Calculations on Mg replacing Y in YAG (yttrium aluminum garnet) with DD-RSH-CAM yield a photoluminescence linewidth at 300 K for recombination of a conduction-band electron with the defect in charge state 0 of 0.83 eV.

Calculations on Sn replacing Bi in Bi2TeO6 (P21/c) with r2SCAN with HSE06 band edges yield a photoluminescence linewidth at 300 K for recombination of a conduction-band electron with the defect in charge state 0 of 0.65 eV.

With r2SCAN+rVV10 with HSE06 band edges, we obtain for C on P's site in Ba2GeP2 (P21/c) (site 4e at 0.24 0.6 0.66) a full width at half maximum of the emission band at 300 K for hole capture at charge -1 of 0.23 eV.

With r2SCAN with HSE06 band edges, we obtain for Sb replacing Te in PdBaTeO6 (P312) a photoluminescence linewidth at 300 K for recombination of a conduction-band electron with the defect in charge state 0 of 0.35 eV.

With DD-RSH-CAM, we obtain for W replacing Zr in polar orthorhombic zirconium oxide (remark: further charges may be stable) a full width at half maximum of the emission band at 300 K for hole capture at charge +1 of 0.72 eV.

Calculations on Nb on Hf's site in CaHfTi2O7 (P-1) (site 2i at 0.5 0.76 0.97) with r2SCAN with HSE06 band edges yield a full width at half maximum of the emission band at 300 K for hole capture at charge 0 of 0.49 eV.

With r2SCAN+rVV10 with HSE06 band edges, we obtain for Sn replacing As in Ba3Si2As4 (C2/c) (site (0.25, 0.2, 0.29), multiplicity 8, Wyckoff letter f) (remark: further charges may be stable) a full width at half maximum of the emission band at 300 K for hole capture at charge -1 of 0.26 eV.

With r2SCAN+rVV10 with HSE06 band edges, we obtain for an I-on-S antisite defect in Ac3Si2S8I (C2/c) (site (0.07, 0.15, 0.54), multiplicity 8, Wyckoff letter f) a full width at half maximum of the emission band at 300 K for hole capture at charge -1 of 0.65 eV.

Calculations on La replacing Ti in rhombohedral barium titanium oxide with HSE (remark: further charges may be stable) yield a photoluminescence linewidth at 300 K for recombination of a conduction-band electron with the defect in charge state 0 of 0.70 eV.

With HSE, we obtain for O vacancy in ZnAl2O4 spinel (Fd-3m) (remark: further charges may be stable) a photoluminescence linewidth at 300 K for recombination of a conduction-band electron with the defect in charge state +2 of 0.78 eV.

With r2SCAN with HSE06 band edges, we obtain for a Se-on-Al antisite defect in Al2GeSe (I-42d) (remark: further charges may be stable) a photoluminescence linewidth at 300 K for recombination of a conduction-band electron with the defect in charge state 0 of 0.24 eV.

With r2SCAN with HSE06 band edges, we obtain for B replacing Si in NbAl3Ca3Si2O14 (P321) a photoluminescence linewidth at 300 K for recombination of a conduction-band electron with the defect in charge state 0 of 0.89 eV.

Calculations on Fe replacing Zn in ordered Cd0.2Zn0.8Se (I-4m2) (Wyckoff position 4e at (0, 0, 0.39)) with r2SCAN with HSE06 band edges yield a photoluminescence linewidth at 300 K for recombination of a conduction-band electron with the defect in charge state +1 of 0.26 eV.

Calculations on Sr replacing Ba in NiAs-type barium monoxide with r2SCAN with HSE06 band edges yield a photoluminescence linewidth at 300 K for recombination of a conduction-band electron with the defect in charge state +1 of 0.54 eV.

Calculations on Nb on W's site in β-La2WO6 (P212121) (site 4a at 0.05 0.73 0.82) with r2SCAN with HSE06 band edges yield a photoluminescence linewidth at 300 K for recombination of a conduction-band electron with the defect in charge state 0 of 0.68 eV.

With r2SCAN with HSE06 band edges, we obtain for H at an interstitial site in berlinite (aluminum orthophosphate) (P3121) a full width at half maximum of the emission band at 300 K for hole capture at charge -1 of 1.03 eV.